Simulation summary

Nb$_{5}$TiC$_{6}$ [C2/m] | r2SCAN | E$_{hull}$ 0.0 meV/atom | energy of cohesion 7.59 eV atom⁻¹ | total density of states (TDOS) at E$_{F}$ 0.35 per eV per atom | band value of the electronic specific heat coefficient 9.7 mJ/(mol K²) | mass density 7.30 g/cc
Y4InTe2Se [P2/m] | r2SCAN+rVV10 | E$_{hull}$ 46 meV/atom | energy of cohesion 4.92 eV atom⁻¹ | total density of states (TDOS) at E$_{F}$ 0.42 per eV per atom | band value of the electronic specific heat coefficient 7.92 mJ/(mol K²) | mass density 5.97 g/cc | SOC-corrected formation energy -1.449 eV atom⁻¹
Al$_{4}$CuRh$_{3}$ [Pmmm] | r2SCAN | E$_{hull}$ 40 meV/atom | energy of cohesion 5.24 eV atom⁻¹ | total density of states (TDOS) at E$_{F}$ 0.38 per eV per atom | band value of the electronic specific heat coefficient 7.28 mJ/(mol K²) | mass density 7.56 g/cc
Mo$_{5}$Nb$_{5}$Si$_{6}$ [Cm] | r2SCAN | E$_{hull}$ 60 meV/atom | energy of cohesion 6.04 eV atom⁻¹ | total density of states (TDOS) at E$_{F}$ 0.57 per eV per atom | band value of the electronic specific heat coefficient 21.8 mJ/(mol K²) | mass density 7.67 g/cc